When Ga4Sb2SnTe (I-42m, #121) is calculated with PET-OMAD-S (machine-learned potential), the formation enthalpy is -0.13 eV/atom.
We ran r2SCAN+rVV10 on RuPd2NiGe2 (P-4m2) and found that its formation enthalpy is -0.30 eV/atom.
When CoF4K2 (C2/m, #12) is calculated with r2SCAN+U, the formation enthalpy is -2.77 eV/atom.
When Cu3Ir4O12 (Im-3, #204) is calculated with r2SCAN+U, the formation enthalpy is -0.87 eV/atom.
When Al2Au10Ba (Fmmm, #69) is calculated with DFT (r2SCAN), the formation enthalpy is -0.37 eV/atom.
When BaAgCuSb2 (P4/nmm) is calculated with DFT (r2SCAN), the formation enthalpy is -0.58 eV/atom.
When Br2F8Mn (P-1, #2) is calculated with r2SCAN+rVV10, the formation enthalpy is -1.43 eV/atom.
We ran DFT (r2SCAN) on HfO3Pb (R-3, #148) and found that its formation enthalpy is -2.72 eV/atom.
When FeGa3La2 (P63/mmc, #194) is calculated with DFT (r2SCAN), the formation enthalpy is -0.47 eV/atom.
When Fe2Ir3 (R-3m, #166) is calculated with DFT (r2SCAN), the formation enthalpy is -0.08 eV/atom.
When zircon-type LuO4V (I41/amd, #141) is calculated with MS2, the formation enthalpy is -3.04 eV/atom.
We ran r2SCAN+rVV10 on C3Nb2Ti (C2/m, #12) and found that its formation enthalpy is -0.81 eV/atom.
We ran r2SCAN+rVV10 on Ba2MnO6Sn (Fm-3m, #225) (remark: not the ground state) and found that its formation enthalpy is -2.57 eV/atom.
We ran DFT (r2SCAN) on Fe2Rh (P-3m1, #164) and found that its formation enthalpy is -0.19 eV/atom.
We ran r2SCAN+rVV10 on ordered Mg0.5Cd0.5Br2 (C2/m, #12) and found that its formation enthalpy is -1.37 eV/atom.
When BaMg2Zn2 (C2/m, #12) is calculated with DFT (r2SCAN), the formation enthalpy is -0.14 eV/atom.